DFT results

formula	symmetry	theory	cell volume V (7 atoms) [Å³]
Al5CoLa	P4/mmm, tetragonal	r2SCAN-L	128.2